Computed values

With G0W0 from r²SCAN, before the exciton, we obtain for barium hafnium oxide (Ba$_3$Hf$_2$O$_7$) in I4/mmm, no. 139 a theoretical fundamental gap from G0W0 without electron–hole interaction of 5.71 eV.